{"formula": "Co2NiZr2", "sg": "C2/c, no. 15", "xc": "DFT (r2SCAN)", "Co quadrupolar coupling constant CQ (absolute value) [MHz]": 18.1, "maximum cobalt nuclear quadrupole resonance (NQR) frequency [MHz]": 3.78, "electric field gradient (EFG) Vzz at nickel nuclei [×10²¹ V/m²]": -2.71, "quadrupole asymmetry parameter for nickel": 0.45, "Ni quadrupolar coupling constant CQ (absolute value) [MHz]": 10.6, "maximum nickel nuclear quadrupole resonance (NQR) frequency [MHz]": 5.48}
{"formula": "Bi2Cu2InO4S2", "sg": "I4/mmm, no. 139", "xc": "r2SCAN+rVV10", "Cu quadrupolar coupling constant CQ (absolute value) [MHz]": 16.7, "maximum copper nuclear quadrupole resonance (NQR) frequency [MHz]": 8.34, "electric field gradient (EFG) Vzz at indium nuclei [×10²¹ V/m²]": -0.85, "quadrupole asymmetry parameter for indium": 0.00, "In quadrupolar coupling constant CQ (absolute value) [MHz]": 15.9, "maximum indium nuclear quadrupole resonance (NQR) frequency [MHz]": 2.66}
{"formula": "Ni2PdPt", "sg": "Pmmm", "xc": "DFT (r2SCAN)", "Pd quadrupolar coupling constant CQ (absolute value) [MHz]": 26.6, "maximum palladium nuclear quadrupole resonance (NQR) frequency [MHz]": 7.48}
{"formula": "Y2NiTiO6", "sg": "R3", "xc": "r2SCAN+U", "Ti quadrupolar coupling constant CQ (absolute value) [MHz]": 7.10, "maximum titanium nuclear quadrupole resonance (NQR) frequency [MHz]": 1.52}